Computed values

DFT (r2SCAN) run on Sr8Cu3In4N5 [Immm], neutral Sr vacancy, site 8l at 0 0.35 0.21, Sr-rich finished: formation energy = 2.70 eV
r2SCAN+rVV10 run on HgCN2 [P2_1/c] finished: DOS effective mass md* of the conduction band = 2.8 m₀, effective density of states for electrons at T = 300 K = 1.2e+20 cm^-3, energy distance from the lowest conduction band to the next = 0.00 eV, hole effective mass mh* = 1.2 m₀, valence band DOS mass = 2.1 m₀, effective density of states at the valence band edge at 300 K = 7.8e+19 cm^-3
DFT (r2SCAN) run on SrHfGeO5 [C2/c], at 600 K finished: lattice thermal conductivity (κl) along [100] = 1.6 W/(m·K), κL along b = 1.4 W/(m·K), κL,c = 1.5 W/(m·K)
DFT (r2SCAN) run on Sc2Ni2Cu [Immm] finished: ΔEf = -0.41 eV per atom
DFT (r2SCAN) run on Ag2SiTeO6 [R3] finished: electron effective mass m* = 0.31 m₀
r2SCAN+rVV10 run on Y2SiCl2 [P-3m1], at 600 K finished: 100 × F_cubic/F_harmonic at classical thermal displacements = 28, % of heat-carrying phonon scattering from 4ph processes = 13, tunnelling contribution as a percentage of thermal conductivity = 3
DFT (r2SCAN) run on Zr6AuSb2 [P-62m] finished: product of resistivity and electron mean free path along the least favourable axis = 68.4 ×10⁻¹⁶ Ω m²
SCAN+rVV10 run on LiBiSSe [R3m] finished: V/N = 22.4 A^3/atom